{"compound": "tetragonal GaMoTi2", "space_group": "P4/mmm, tetragonal", "method": "r2SCAN", "L*": 79, "CIELAB a*": 0.00, "colour coordinate b*": -1, "metric chroma C*_ab": 1}
{"compound": "monoclinic SnPd8Ge2", "space_group": "C2/m, monoclinic", "method": "r2SCAN", "L*": 79, "CIELAB a*": 0.00, "colour coordinate b*": 5, "metric chroma C*_ab": 5}
{"compound": "tetragonal ReAcPO", "space_group": "P4/nmm, tetragonal", "method": "r2SCAN", "L*": 68, "CIELAB a*": -23, "colour coordinate b*": 13, "metric chroma C*_ab": 27}
{"compound": "cubic ZnAuAgY", "space_group": "F-43m, cubic", "method": "r2SCAN", "L*": 84, "CIELAB a*": -1, "colour coordinate b*": 32, "metric chroma C*_ab": 32}
{"compound": "cubic GaRhMnCr", "space_group": "F-43m, cubic", "method": "r2SCAN", "L*": 74, "CIELAB a*": 2, "colour coordinate b*": 8, "metric chroma C*_ab": 8}
{"compound": "hexagonal Ga6Au3Sr2", "space_group": "P-62m, hexagonal", "method": "r2SCAN", "L*": 81, "CIELAB a*": 5, "colour coordinate b*": 4, "metric chroma C*_ab": 6}
{"compound": "cubic PdMg3Sr", "space_group": "Pm-3m, cubic", "method": "r2SCAN", "L*": 77, "CIELAB a*": -1, "colour coordinate b*": 0.00, "metric chroma C*_ab": 1}
{"compound": "tetragonal Ni4Co3Cr", "space_group": "I4/mmm, tetragonal", "method": "r2SCAN", "L*": 85, "CIELAB a*": 1, "colour coordinate b*": 2, "metric chroma C*_ab": 2}